formula	symmetry	case	functional	remark	calculated lowest direct band-gap energy E_dir [eV]
C₆Cl₄O₂	P2₁/c, #14	under an applied pressure of 1.5 GPa	HLE16	-	1.575
SiCN₂	Pmn2₁, #31	+3% equibiaxial strain in (001), other strain components zero	optB88-vdW	-	1.916
Sr₂Si₃GeO₁₀	P1̄, #2	-	DFT-HSE06	-	6.079
Hg7O3Cl2	Pbcm	-	DFT (LDA)	doubtful: it relaxed to a cell whose proportions differ from the given one's by over 8%	0.714
InB3P3As	Cm	at 6 GPa	TASK	-	0.581
Cd₂SSe	R3̄m, #166	strained +3% in shear between [11̄00] and [112̄0]	HSE12s	-	0.837
Pt₂SSe	P4̄m2, #115	uniaxial strain ∥ [110]: -3%, transverse dimensions constant	r2SCANh	-	1.286
InFBrI	R3m, #160	-	HSE06+D3	-	1.697